First-principles data

monoclinic C10H8N4O6V (space group P21); HSE; maximum absolute local magnetic moment on V (atomic-sphere integration) 0.68 μB; maximum absolute local magnetic moment on O (atomic-sphere integration) 0.11 μB
orthorhombic IrOF2 (space group Pca21); HSE; maximum absolute local magnetic moment on Ir (atomic-sphere integration) 0.44 μB; maximum absolute local magnetic moment on O (atomic-sphere integration) 0.21 μB